Computed values

## PdAgK$_2$F$_6$ in I4/m, tetragonal
r2SCAN results
net moment: 1.0 μB/formula unit

## Ca3CrO4 in Pmmm
r2SCAN results
magnetic moment: 0.00 μB/formula unit

## AuGaP4 in C2221
r2SCAN results
magnetic moment: 0.00 μB/formula unit

## MnGeSe$_4$ in C2/m, monoclinic
PBEsol results
remark: another spin order may be lower
magnetic moment per formula unit: 2.70 μB

## Au$_3$Se$_2$Br in Cmcm, orthorhombic
r²SCAN+rVV10 results
magnetic moment: 0.00 μB per formula unit

## NbWCo4 in F-43m
LDA results
net magnetic moment per formula unit: 1.19 μB

## Co3Ni in Pm-3m
HSE06 results
remark: doubtful: the cells may be in different spin or electronic states, so their differences needn't come from the stated change
net magnetic moment: 6.12 μB per formula unit

## Mn3CoN in R3m
PBEsol results
remark: another spin order may be lower
magnetic moment: 3.89 μB per formula unit

## Ga$_4$Mo in Im$\bar{3}$m, cubic
r2SCAN results
net moment: 0.00 μB per formula unit

## Ni$_2$Gd$_2$GeSi in P$\bar{6}$m2, hexagonal
PBEsol+U results
remark: another spin order may be lower
total spin moment: 14.86 μB per formula unit

## BiCo$_2$NaO$_4$ in P4/nmm, tetragonal
PBE+U results
net moment: 0.00 μB per formula unit

## PdTi$_3$ in Pm$\bar{3}$n, cubic
r2SCAN results
remark: the magnetic order is undecided
magnetic moment: 0.5 μB per formula unit